Calculated properties

formula  symmetry  case  method  electronic heat capacity coefficient γ [mJ/(mol K²)]
Nb3ZnIn2  P4/mmm  at 6 GPa  PBEsol+DMFT  6.858
FeTe3  P21/m, monoclinic  lattice parameters set to TiTe3 values  PBEsol+DMFT  12.092
V3S2Te4  P3m1  -  PBEsol+DMFT  51.345
TaNbW2C2  P3m1  -  PBEsol+DMFT  4.848